Calculated properties

Task: estimate the r²SCAN result for K3Sr2RhO6 in C2/m, monoclinic.
Answer: energy above hull 15 meV/atom, cohesive energy 4.22 eV/atom and density 4.24 g/cm³

Q: What does r2SCAN+U+rVV10 give for C2H14F2Fe2N2O10S2 in P-1, triclinic?
A: The energy above hull is 53 meV/atom and the density is 2.46 g/cm³.

Q: What does r²SCAN give for NaLiPuS3 in P21/m?
A: The energy above hull is 32 meV/atom, the cohesive energy is 4.11 eV/atom and the density is 4.73 g/cm³.

Q: What does r²SCAN give for Ba2DyAg5S6 in C2/m, monoclinic (remark: 4f levels left out)?
A: The energy above hull is 0.0 meV/atom and the density is 5.96 g/cm³.

Q: What does r2SCAN+rVV10 give for Tl2TeAt4 in I4/mmm?
A: The energy above hull is 49 meV/atom, the density is 7.53 g/cm³ and the formation energy with spin-orbit coupling is -0.213 eV/atom.

Task: estimate the r2SCAN+rVV10 result for Li3TeSe3Cl in R3m, rhombohedral.
Answer: energy above hull 47 meV/atom, cohesive energy 3.14 eV/atom, density 3.46 g/cm³ and formation energy with spin-orbit coupling -1.034 eV/atom

Q: What does r2SCAN+rVV10 give for Tl4OIBr in P21/m?
A: The energy above hull is 12 meV/atom, the cohesive energy is 2.94 eV/atom, the density is 7.89 g/cm³ and the formation energy with spin-orbit coupling is -0.687 eV/atom.

Task: estimate the r²SCAN result for MnV4S8 in C2/m.
Answer: energy above hull 6 meV/atom, cohesive energy 4.64 eV/atom and density 3.70 g/cm³

Q: What does r²SCAN give for BaCa2WN4 in Pmn21, orthorhombic?
A: The energy above hull is 44 meV/atom, the cohesive energy is 5.37 eV/atom, the density is 5.15 g/cm³ and the formation energy with spin-orbit coupling is -1.198 eV/atom.

Q: What does r2SCAN+U give for Mg30MnCrO32 in P4/mmm, tetragonal?
A: The energy above hull is 24 meV/atom and the density is 3.72 g/cm³.

Q: What does r2SCAN+rVV10 give for Rb4CeU3Te8 in R-3m?
A: The energy above hull is 0.0 meV/atom, the cohesive energy is 4.21 eV/atom, the density is 5.88 g/cm³ and the formation energy with spin-orbit coupling is -1.309 eV/atom.

Q: What does r2SCAN+rVV10 give for BrF2 in P1?
A: The energy above hull is 65 meV/atom, the cohesive energy is 1.87 eV/atom and the density is 3.41 g/cm³.

Task: estimate the r²SCAN result for Li4SBr2 in P4122, tetragonal.
Answer: energy above hull 57 meV/atom, cohesive energy 3.29 eV/atom and density 2.39 g/cm³

Task: estimate the r2SCAN+rVV10 result for C16H17NO in P21, monoclinic.
Answer: energy above hull 181 meV/atom, cohesive energy 4.94 eV/atom and density 1.32 g/cm³

Task: estimate the r²SCAN result for CrMoO4 in Cmm2.
Answer: energy above hull 17 meV/atom, cohesive energy 5.66 eV/atom and density 5.65 g/cm³

Task: estimate the r²SCAN result for Mg2HfS4 in P4122, tetragonal.
Answer: energy above hull 17 meV/atom, cohesive energy 4.80 eV/atom, density 3.93 g/cm³ and formation energy with spin-orbit coupling -1.714 eV/atom